ordered Mg0.5Zn0.5S [P3m1, trigonal]; PET-MAD-S 1.6 (machine-learned potential); volume of the conventional unit cell (4 atoms) 84.60 Å³
Hg2MgTe3 [P-3m1, trigonal]; LAK; unit cell volume 180.8 Å³; number of formula units Z 1; volume per atom 30.13 Å³